Calculated properties

At the r2SCAN shifted to the HSE06 gap level, Np2ONS (P3m1) shows an ordinary refractive index at 589 nm of 3.08 and a c-axis refractive index at 589 nm of 2.36.

According to r2SCAN+rVV10, Cs2LiGeCl5 (Cmc2_1, No. 36) has a shortest Li–Cl bond length of 2.28 Å, a shortest Ge–Cl bond length of 2.39 Å and a shortest Cs–Cl bond length of 3.32 Å.

At the r²SCAN level, Sr2Rh3Sb4 (Fmmm, No. 69) shows a density of states at the Fermi level with spin-orbit coupling of 0.43 per eV per atom.

According to r2SCAN+rVV10, Ca2ZnN2(001) (I4/mmm) covered by CaSO4(010) (Cmcm) has a work of separation per unit area of 0.61 J/m², a shortest film–substrate distance of 2.40 Å and a potential step due to the interface dipole of 0.77 eV.

According to r²SCAN, MgCd3Se3Te (Pmm2) (+1% biaxial strain in the (001) plane) has a longest Cd bond length in the first coordination shell of 2.991 Å and an out-of-plane strain ε⊥ for the (001) orientation of -0.760 %.

At the SCAN level, MnRu3Al2 (P4/mmm, No. 123) (remark: not the ground state) shows a magnetization M of 0.4 μ_B/atom.

At the PET-OMat-S (machine-learned potential) level, SrMgPd2Zn2 (P-3m1, No. 164) (remark: without LO-TO splitting) shows a maximum zone-center phonon frequency (no LO-TO splitting) of 226 cm^-1.

According to r2SCAN+U, BaSr2Fe2O6 (I4/mmm, No. 139) has an average Bader charge of Ba of 1.54 e, an average Bader charge of Sr of 1.60 e, an average Bader charge of Fe of 1.75 e and an average Bader charge of O of -1.37 e.

According to r²SCAN, MgIr2Si2 (I4/mmm, No. 139) has a g(EF) of 0.26 per eV per atom.

At the r²SCAN level, ordered Ba0.5Sr0.5Mg2N2 (P-3m1, No. 164) shows a mean atomic volume of 15 Å3/atom.

According to r2SCAN+U, CuNiP2O7 (P-1) has a convex hull distance ΔE_hull of 0.0 meV/atom and a calculated density of 4.20 g/cm^3.

According to HSE06 + SOC, holes in BaCuSeF (P4/nmm) has a (PF/τ)_max (300 K, abs(S) ≥ 100 μV/K) of 6.3 ×10¹⁰ W/(m K² s).

At the r2SCAN+U level, LiAgMnCl6 (P-31c, No. 163) shows an effective density of states for holes at T = 300 K of 8.4e+19 cm^-3, an energy offset ΔE to the next same-spin valence band of 0.00 eV and a ΔE to VB top of opposite spin of 0.14 eV.

At the MGGAC level, a W atom occupying a Cr lattice site in Cu4CrSe4 (I-42m, No. 121) (on 1 of 4 sublattice sites) shows a density of electronic states g(E) within roughly 0.4 eV on either side of the Fermi level of 0.336 states/eV per atom and a spin polarisation of the electronic states near the Fermi level of 82.84 %.

According to r2SCAN+rVV10 shifted to the HSE06 gap, Cs3Na2NpCl9 (P-3m1, No. 164) has a long-wavelength limit of the optical refractive index n∞ of 1.69, an optical permittivity ε_opt of 2.86, a refractive index at a wavelength of 589 nm of 1.73, a static electronic birefringence of 0.011, a birefringence at a wavelength of 589 nm of 0.016 and a direct-transition absorption onset at α = 1 × 10⁴ cm⁻¹ of 3.11 eV.

According to r²SCAN, orthorhombic MgSnN2 has an average LO phonon energy of 82 meV.

According to HSE, NaHgMnCl6 (C2/c, No. 15) has a maximum absolute local magnetic moment on Mn (atomic-sphere integration) of 3.75 μ_B.

According to r2SCAN+U, CuZnMo2O8 (P1, No. 1) has a convex hull distance ΔE_hull of 17 meV/atom and a calculated density of 4.33 g/cm^3.

At the r2SCAN+rVV10 level, Co5RuTe12 (C2/m, No. 12) shows a shortest Co–Te bond length of 2.53 Å and a shortest Ru–Te bond length of 2.62 Å.

At the r²SCAN level, Mo2As3 (C2/m, No. 12) shows a magnetization M of 0.0 μ_B/atom.

At the r²SCAN level, LiWN2 (P6_3/mmc, No. 194) (remark: the magnetic order is undecided) shows a largest local moment of 0.17 μ_B, a saturation magnetisation μ_0M_s of 0.16 T, an absolute spin polarisation at the Fermi level of 56 % and an energetic preference for ferromagnetism over the lowest-lying alternative ordering of 2 meV per magnetic atom.

At the r²SCAN level, Sc2Ir2Zn (C2/c) shows a zz component of the Sc electric-field-gradient tensor in its principal axis system of 4.47 ×10²¹ V/m², a (Vxx − Vyy)/Vzz at the Sc site of 0.53, an unsigned quadrupole coupling constant (QCC) of Sc of 23.8 MHz, a position of the highest-frequency peak in the scandium NQR spectrum of 4.95 MHz, a zz component of the Zn electric-field-gradient tensor in its principal axis system of -9.48 ×10²¹ V/m² and a (Vxx − Vyy)/Vzz at the Zn site of 0.17.

At the r2SCAN+rVV10 level, Ca3SbAs (Pmmn, No. 59) shows a bulk/shear modulus ratio of 1.58, a P-wave velocity VP of 4.72 km s⁻¹, a transverse speed of sound of 2.77 km s⁻¹, a Debye-averaged speed of sound of 3.07 km s⁻¹, a Debye temperature of 295 K and a minimum lattice thermal conductivity of 0.60 W m-1 K-1.

At the GGA-PBEsol level, Nb5W4Al (P4/mmm, No. 123) shows a frequency of the lowest Γ-point optical mode (negative values denote imaginary frequencies) of 53.46 cm^-1.